Computed values

Within DD-r2SCANH with spin-orbit coupling, LuO4Y in Cm, No. 8 is found to have a computed energy band gap of 6.98 eV. Within HSE06 hybrid DFT, C6H18Cl4P2Si in P2_1/c, No. 14 is found to have a computed energy band gap of 5.55 eV. Al3AsN2 in I-4m2, No. 119 (lattice fixed to that of Al3N2P) was studied in HISS (remark: doubtful), where its computed energy band gap equals 0.54 eV. AgBr4Cu2Tl in I222, No. 23 was studied in HSE06 hybrid DFT, where its computed energy band gap equals 3.32 eV.